compound  space group  functional  result
La$_8$Sb$_3$PTe$_4$  No. 166  r2SCAN+rVV10  DOS at E$_F$ with SOC 0.44 per eV per atom
ZrBi  No. 63  r2SCAN meta-GGA  DOS at E$_F$ with SOC 0.61 per eV per atom
SiBiP  No. 9  r2SCAN+rVV10  DOS at E$_F$ with SOC 0.16 per eV per atom
Hf$_2$Al$_3$C$_4$  No. 194  r2SCAN meta-GGA  DOS at E$_F$ with SOC 0.09 per eV per atom; cohesive energy including spin-orbit coupling 6.54 eV/atom
Ba2Au2Zn3  C2/m  r2SCAN meta-GGA  DOS at E$_F$ with SOC 0.63 per eV per atom
La$_5$Co$_2$Sb  No. 140  r2SCAN meta-GGA  DOS at E$_F$ with SOC 0.46 per eV per atom
SrZnSbO  No. 156  r2SCAN+rVV10  DOS at E$_F$ with SOC 0.30 per eV per atom
HfTi$_2$Nb  No. 123  r2SCAN meta-GGA  DOS at E$_F$ with SOC 0.93 per eV per atom; cohesive energy including spin-orbit coupling 5.39 eV/atom
Hf6MnSi2  P-62m  r2SCAN meta-GGA  DOS at E$_F$ with SOC 0.60 per eV per atom; cohesive energy including spin-orbit coupling 5.86 eV/atom
Pd15AuIn4  P4/mmm  r2SCAN meta-GGA  DOS at E$_F$ with SOC 0.68 per eV per atom
La2InSn8  P4/mmm  r2SCAN meta-GGA  DOS at E$_F$ with SOC 0.52 per eV per atom
Au$_4$GaGe  No. 123  r2SCAN meta-GGA  DOS at E$_F$ with SOC 0.35 per eV per atom